Calculated properties

[r2SCAN] hexagonal PrPtSn intermetallic in P-62m, No. 189: wavelength of the reflectance dip = 510 nm, dip reflectivity R_dip = 43 %
[r2SCAN] monoclinic calcium scandium selenide (CaSc5Se6) in C2/m, No. 12: wavelength of the reflectance dip = 490 nm, dip reflectivity R_dip = 5 %
[r2SCAN] cubic ytterbium gallium carbide (Yb3GaC) in Pm-3m, No. 221: wavelength of the reflectance dip = 720 nm, dip reflectivity R_dip = 32 %
[r2SCAN] Zr4Ru3Cu in Pmmm: wavelength of the reflectance dip = 450 nm, dip reflectivity R_dip = 46 %
[r2SCAN] lacunar spinel GaV4Se8 in F-43m, No. 216: wavelength of the reflectance dip = 400 nm, dip reflectivity R_dip = 34 %
[r2SCAN] tetragonal Sc4Ir5Zn intermetallic in P4/mmm, No. 123: wavelength of the reflectance dip = 400 nm, dip reflectivity R_dip = 34 %
[r2SCAN] tetragonal tungsten arsenide (W5As4) in I4/m, No. 87: wavelength of the reflectance dip = 410 nm, dip reflectivity R_dip = 41 %
[r2SCAN] tetragonal NbV2Mn3 intermetallic in P4/mmm, No. 123: wavelength of the reflectance dip = 420 nm, dip reflectivity R_dip = 51 %
[r2SCAN] tetragonal cerium tin hydride (Ce2SnH2) in I4/mmm, No. 139: wavelength of the reflectance dip = 630 nm, dip reflectivity R_dip = 45 %
[r2SCAN] cubic ZrMoZn4 intermetallic in F-43m, No. 216: wavelength of the reflectance dip = 740 nm, dip reflectivity R_dip = 49 %
[r2SCAN] tetragonal barium zirconium oxide (Ba3Zr2O6) in I4/mmm, No. 139: wavelength of the reflectance dip = 650 nm, dip reflectivity R_dip = 10 %
[r2SCAN] Y2ScInC in P4/mmm: wavelength of the reflectance dip = 500 nm, dip reflectivity R_dip = 46 %
[r2SCAN] orthorhombic sodium boride (Na3B20) in Cmmm, No. 65: wavelength of the reflectance dip = 680 nm, dip reflectivity R_dip = 8 %
[r2SCAN] rhombohedral strontium aluminum germanide (SrAl3Ge3) in R-3, No. 148: wavelength of the reflectance dip = 700 nm, dip reflectivity R_dip = 24 %
[r2SCAN+rVV10] monoclinic La3CTe2 in C2/c, No. 15: wavelength of the reflectance dip = 510 nm, dip reflectivity R_dip = 29 %
[r2SCAN] tetragonal Mg2Au9Zn intermetallic in P4/mmm, No. 123: wavelength of the reflectance dip = 480 nm, dip reflectivity R_dip = 50 %